DFT results

Task: estimate the r²SCAN result for PtGeSi (F$\bar{4}$3m).
Answer: unit cell volume 204.8 Å³ and number of atoms in the cell 12

Q: What does BLYP give for K$_2$AcSbSe$_4$ (P2/m)?
A: The cell volume V (Z = 1) is 277.6 Å³.

Q: What does r2SCAN+SOC give for Ca2Sb (P4/nmm)?
A: The unit cell volume is 188.2 Å³ and the number of atoms in the cell is 6.

Q: What does PET-OMat-S (machine-learned potential) give for Pb8SnSiGe2 (I4/mmm)?
A: The volume of the unit cell is 788.9 Å³, the number of formula units Z is 2 and the volume per atom is 32.87 Å³.

Q: What does HSE06 give for BaZn$_2$Si (Cmcm)?
A: The volume of the unit cell is 372.0 Å³, the number of atoms in the cell is 16 and the volume per atom is 23.25 Å³.

Task: estimate the r2SCANh result for cesium chromate (Cs$_2$CrO$_4$) (Pnma).
Answer: conventional cell volume 593.9 Å³ and number of atoms in the cell 28

Q: What does LDA give for CrVP$_2$ (Imm2)?
A: The unit-cell volume (8 atoms) is 96.96 Å³ and the volume per atom is 12.12 Å³.

Task: estimate the r²SCAN result for Sc$_3$N$_2$S (P$\bar{3}$m1).
Answer: volume of the unit cell (Z = 1) 79.74 Å³